First-principles data

According to HSE06 hybrid DFT, ordered BaZr0.75Ti0.25O3 [P4/mmm] has a theoretical electronic band gap of 3.33 eV.
According to HSE06 hybrid DFT, Fr2(NH3)H2 [Cm] has a theoretical electronic band gap of 3.57 eV.
At the r2SCAN meta-GGA level, L12 ScAl3 shows a theoretical electronic band gap of 0.00 eV.
At the HSE06 hybrid DFT level, BaTa2Nb2O6 [P4/mmm] shows a theoretical electronic band gap of 0.00 eV.
According to HISS, Zr3Pd4In2 [P-3m1] (at 3 GPa) has a theoretical electronic band gap of 0.00 eV.
According to r²SCAN+rVV10, In3SbS6 [P21/m] has a theoretical electronic band gap of 1.85 eV.
At the HSE06 hybrid DFT level, SrCu2Se4 [I41/a] shows a theoretical electronic band gap of 0.00 eV.
At the HSE06 hybrid DFT level, Pb4Zr3GeO12 [R3m] shows a theoretical electronic band gap of 4.06 eV.